compound  space group  functional  result
4H-BaMn$_{2}$O$_{6}$Sr  -  r2SCAN+U  square root of the c-axis mean-square displacement (MSD) of Ba at 298 K 0.098 Å; √⟨u_⊥c²⟩ of Ba at 298 K 0.067 Å; square root of the c-axis mean-square displacement (MSD) of Sr at 298 K 0.080 Å; √⟨u_⊥c²⟩ of Sr at 298 K 0.088 Å; square root of the c-axis mean-square displacement (MSD) of Mn at 298 K 0.052 Å; √⟨u_⊥c²⟩ of Mn at 298 K 0.057 Å
EuMg2Ag  Cmcm  GGA-PBEsol  average DOS within approximately ±0.4 eV of the Fermi level 1.931 states/eV per atom; spin polarization near E$_{F}$ 72.93 %; isotropic shear modulus μ (Hill approximation) 21.79 GPa; VRH-averaged elastic modulus E 55.47 GPa; max. Γ phonon freq. (computed cell) 225.2 cm⁻¹; largest single-site spin moment (m$_{max}$) 6.822 μ_B
Sr2ScPaS6  P21/c  r2SCAN+rVV10  energy above hull (E$_{hull}$) 0.0 meV/atom; cohesive energy 5.55 eV/atom; calculated density 4.35 g/cm^3; formation energy per atom including spin-orbit coupling -2.220 eV/atom
zirconium nitride fluoride  R$\bar{3}$m  r²SCAN  bulk modulus B$_{0}$ 48 GPa
interface between chromium(110) and Zr-terminated 211 MAX-structured zirconium tin carbide (0001)  -  r2SCAN+rVV10  interfacial work of separation 4.27 J m⁻²; work of adhesion (capped at twice the metal surface energy) 4.27 J m⁻²; equilibrium wetting angle θ$_{eq}$ 69 deg; interface spacing 2.57 Å
(S8)3(AsBr3)  R3m  r2SCAN+rVV10  Bader volume averaged over As sites 21.1 Å³; Bader volume averaged over S sites 25.1 Å³; Bader volume averaged over Br sites 37.7 Å³